DFT results

Crystal & Symmetry & Method & Result \\
\hline
TiTaRu2Ga4 & P4mm & optB86b-vdW & conventional cell volume 126.3 Å³; number of atoms in the cell 8; volume per atom 15.79 Å³ \\
Co$_{2}$B & Pnma & r²SCAN & volume of the unit cell (Z = 4) 104.2 Å³ \\
TmMg$_{2}$ & P4/nmm & r²SCAN & unit cell volume (6 atoms) 150.8 Å³; volume per atom 25.13 Å³ \\
Li5ScS4 & Pmmn & r²SCAN & cell volume V 383.6 Å³; number of atoms in the cell 20; volume per atom 19.18 Å³ \\
Cu3AgZn2Si2Te8 & C2 & PBEsol & unit cell volume 856.8 Å³; number of atoms in the cell 32 \\
ScGa$_{2}$AlN$_{4}$ & P-42m & revPBE & unit cell volume 99.56 Å³; number of formula units Z 1; volume per atom 12.44 Å³ \\
C14H34N4O4 & P-1 & r²SCAN+rVV10 & unit-cell volume (Z = 1) 421.7 Å³ \\
FrRb2H3 & P-3m1 & PBEsol & unit-cell volume 168.1 Å³; number of atoms in the cell 6 \\
PbN3Br & Pnma & PBEsol & unit cell volume (20 atoms) 369.3 Å³ \\
B11 TiAu & - & r²SCAN & volume of the unit cell (Z = 2) 67.46 Å³ \\
Bi4Al3GaO12 & P2 & r²SCAN & unit cell volume (20 atoms) 270.1 Å³ \\
wulfenite (PbMoO$_{4}$) & - & LDA & conventional cell volume (24 atoms) 334.7 Å³ \\
LiBaZnF6 & P312 & PBEsol & cell volume (Z = 1) 130.2 Å³; volume per atom 14.46 Å³ \\
Pd$_{8}$Zn & I4/mmm & GFN1-xTB (tight binding) & conventional cell volume (Z = 2) 283.0 Å³; volume per atom 15.72 Å³ \\
TiMo$_{2}$ & Fmmm & PBEsol & volume of the unit cell (Z = 4) 184.8 Å³ \\
InI & Cmcm & PET-OMATPES (a learned potential that was trained on r²SCAN), at its own relaxed structure and not DFT's & unit cell volume 304.3 Å³; number of formula units Z 4 \\